Computed values

* AsTe$_{4}$Y$_{5}$ (R$\bar{3}$m, #166), (10$\bar{1}$10)-oriented surface: DFT-r2SCAN E$_{ad}$ (intact H$_{2}$O, r2SCAN) -0.87 eV
* CaHf$_{3}$N$_{4}$ (P6$_{3}$/mmc, #194), (0001)-oriented surface: DFT-r2SCAN E$_{ad}$ (intact H$_{2}$O, r2SCAN) -1.17 eV